Calculations on Ti16GdNaGe14O48 (space group P1) with r2SCAN+U+rVV10 yield a crystallographic density Dx of 4.25 g/cc and a formation energy with respect to competing phases of 129 meV atom⁻¹. Calculations on L10 PtFe with r2SCAN yield a crystallographic density Dx of 14.98 g/cc, a formation energy with respect to competing phases of -49 meV atom⁻¹, a cohesive energy of 5.51 eV atom⁻¹ and a DOS at the Fermi level of 0.62 per eV per atom. Experimentally, PtFe (tetraferroplatinum, P4/mmm) has a density of 15.07 g/cm³. With r2SCAN, we obtain for ordered Sr0.5Ca0.5AuPb (space group P-3m1) a crystallographic density Dx of 9.675 g/cc, a ⟨dNN⟩ of 3.031 Å, a lattice constant a of 4.926 Å, a lattice constant c of 7.646 Å and a Pb-site bond length averaged over the 3 nearest neighbours of 2.847 Å. With r2SCAN, we obtain for In2MgSc5 (space group Amm2) a crystallographic density Dx of 4.34 g/cc, a formation energy with respect to competing phases of 29 meV atom⁻¹, a cohesive energy of 3.67 eV atom⁻¹ and a DOS at the Fermi level of 0.75 per eV per atom. With r2SCAN, we obtain for NiRh2Hf (space group P4/mmm) a crystallographic density Dx of 12.88 g/cc, a ⟨dNN⟩ of 2.702 Å, a lattice constant a of 3.915 Å, a lattice constant c of 3.726 Å and a Hf-site bond length averaged over the 12 nearest neighbours of 2.724 Å. Calculations on AlRuTa (space group I4mm) with r2SCAN yield a crystallographic density Dx of 11.26 g/cc, a ⟨dNN⟩ of 2.640 Å, a lattice constant a of 3.061 Å, a lattice constant c of 9.730 Å and a Ta-site bond length averaged over the 14 nearest neighbours of 2.897 Å. Calculations on Tl3Hg3Ba2 (space group Amm2) (without spin polarization) with r2SCAN yield a crystallographic density Dx of 9.65 g/cc, a cohesive energy of 1.88 eV atom⁻¹ and a DOS at the Fermi level of 0.721 per eV per atom. Calculations on amorphous Zr84La16 oxide with r2SCAN+rVV10 (remark: a learned potential made the glass) yield a dens. of 5.611 g/cc, a Young modulus of 124.689 GPa, a mean coordination of the cations of 6.614, an average nearest-neighbor bond length of 2.200 Å and an energy of formation of -3.693 eV atom⁻¹.